DFT results

PdNiSn₂ (P3̄m1) was studied in GGA-PBEsol, where its B_0 equals 126 GPa.
Within PET-OMat-S (machine-learned potential), IrAgNiAl₃ (P4mm) is found to have a B_0 of 143 GPa.
Within GGA-PBEsol, CdZnSSe (R3m) is found to have a B_0 of 63 GPa.
Measurements on CsBr (cubic, Pm-3m) find a bulk modulus of 16 GPa (polycrystal, 293 K). Within GGA-PBEsol, rock-salt CsBr (Fm3̄m) is found to have a B_0 of 13 GPa.